Computed values

We ran SevenNet-0+D3(BJ) (machine-learned potential) on Ba2CaB2Se4S2 in No. 2 and found that its conventional cell volume is 285.4 Å³ and its number of formula units Z is 1.

When Cu2HgI5 (copper mercury iodide) in No. 1 is calculated with r2SCAN+rVV10, the conventional cell volume is 273.0 Å³ and the number of formula units Z is 1.

When orthorhombic dicalcium germanide is calculated with vdW-DF3-opt2, the volume of the conventional unit cell is 323.8 Å³, the number of formula units Z is 4 and the volume per atom is 26.98 Å³.

When rhombohedral perovskite lanthanum aluminium oxide is calculated with r2SCAN+SOC, the conventional cell volume (hexagonal axes) is 327.2 Å³ and the number of formula units Z is 6.